DFT results

We ran PBEsol+D3(BJ) on Cs2Zn2Cl3Br3 (space group P-6m2, No. 187) and found that its cell volume V (10 atoms) is 272.8 Å³. When Nb10CoRh (space group C2/m) is calculated with GGA-PBEsol, the conventional cell volume is 396.2 Å³ and the number of formula units Z is 2. When Mo2IrRh (space group I4/mmm, No. 139) is calculated with LDA, the conventional cell volume is 113.8 Å³, the number of atoms in the cell is 8 and the volume per atom is 14.23 Å³. We ran rVV10 on AsS (space group C2/m) and found that its unit cell volume is 194.5 Å³ and its number of atoms in the cell is 8. When VSbO5 (space group C2/c, No. 15) is calculated with r2SCAN+U+rVV10, the volume of the unit cell (Z = 4) is 395.1 Å³ and the volume per atom is 14.11 Å³. When B6N5P (space group P-6m2, No. 187) is calculated with PBE+D3(BJ), the volume of the unit cell is 121.9 Å³ and the number of atoms in the cell is 12. We ran GGA-PBE on ScCrC2 (space group Pmmn, No. 59) and found that its unit cell volume is 164.5 Å³ and its number of formula units Z is 4. We ran r2SCAN+rVV10 on K2BaZn2S4 (space group C2/m, No. 12) and found that its unit-cell volume (Z = 2) is 492.3 Å³. When K2PdH2 (space group I4/mmm, No. 139) is calculated with LDA, the unit cell volume (10 atoms) is 186.3 Å³. We ran PET-MAD-S 1.6 (machine-learned potential) on LaAu2GaSi (space group P4/nmm, No. 129) and found that its unit cell volume (Z = 2) is 199.9 Å³. We ran LDA on anti-NiAs-type niobium nitride and found that its cell volume V (4 atoms) is 41.38 Å³. When EuNdB12 (space group Fm-3m, No. 225) is calculated with PBE+U, the volume of the unit cell is 572.9 Å³ and the number of atoms in the cell is 56. We ran PBE+D3 on CuBr (space group R3m) and found that its volume of the unit cell (hexagonal axes) is 350.6 Å³ and its number of formula units Z is 9. We ran HSE06 on Nb2Co2Cu (space group P4/mbm, No. 127) and found that its volume of the unit cell is 137.7 Å³ and its number of formula units Z is 2. When GeHf2SnO8 (space group P-4m2) is calculated with GGA-PBEsol, the cell volume V is 325.8 Å³, the number of atoms in the cell is 12 and the volume per atom is 27.15 Å³. We ran GGA-PBEsol on Ti2Ni2Zn3 (space group C2/m, No. 12) and found that its unit-cell volume is 188.3 Å³, its number of formula units Z is 2 and its volume per atom is 13.45 Å³. We ran r2SCAN+rVV10 on TiO2 (titanium dioxide) (space group P-3m1, No. 164) and found that its cell volume (Z = 1) is 34.53 Å³. When SnO (space group Pmn21) is calculated with r2SCAN+rVV10, the unit cell volume (4 atoms) is 76.08 Å³. We ran r²SCAN on YRh2Si2 (space group I4/mmm, No. 139) and found that its unit-cell volume (Z = 2) is 162.5 Å³ and its volume per atom is 16.25 Å³. We ran GGA-PBE on VNbCN (space group R3m, No. 160) and found that its unit cell volume (hexagonal axes, 12 atoms) is 120.8 Å³. We ran EAM (force field) on ZrCoCu2 (space group Fmmm) (remark: doubtful: it relaxed to a cell whose proportions differ from the given one's by over 8%) and found that its volume of the unit cell (Z = 4) is 216.5 Å³ and its volume per atom is 13.53 Å³. We ran r²SCAN on MgRh2Ga2 (space group P4/mbm, No. 127) and found that its volume of the conventional unit cell is 148.4 Å³, its number of atoms in the cell is 10 and its volume per atom is 14.84 Å³. We ran r2SCAN+rVV10 on Cd3Te2S (space group P3m1, No. 156) and found that its volume of the unit cell (Z = 1) is 187.3 Å³. When BaMn2Si2O7 (space group C2/c, No. 15) is calculated with r2SCAN+U, the cell volume V is 1330 Å³ and the number of atoms in the cell is 96. When VCrGe2 (space group P2_1, No. 4) is calculated with r²SCAN, the unit cell volume (8 atoms) is 116.7 Å³. When FeGa4 (space group Im-3m, No. 229) is calculated with r²SCAN, the cell volume V is 170.3 Å³ and the number of formula units Z is 2. When Ca2HfMnBi4 (space group P-4m2, No. 115) is calculated with GGA-PBEsol, the volume of the conventional unit cell (8 atoms) is 215.1 Å³. When Ba2AgAl (space group R3m, No. 160) is calculated with GGA-PBEsol, the unit-cell volume (hexagonal axes) is 479.8 Å³ and the number of atoms in the cell is 12. When PtFe15 (space group Pm-3m, No. 221) is calculated with MACE-MPA-0 (machine-learned potential), the conventional cell volume (Z = 1) is 195.1 Å³. We ran HSE06 on SrPbF6 (space group Fm-3m) and found that its unit cell volume is 718.5 Å³, its number of formula units Z is 4 and its volume per atom is 22.45 Å³. We ran PET-MAD-S 1.6 (machine-learned potential) on NaSrLaBr6 (space group P3, No. 143) and found that its cell volume V (9 atoms) is 263.4 Å³ and its volume per atom is 29.26 Å³. We ran r²SCAN on In2Al3GaP6 (space group Cm) and found that its volume of the conventional unit cell is 537.0 Å³ and its number of formula units Z is 2.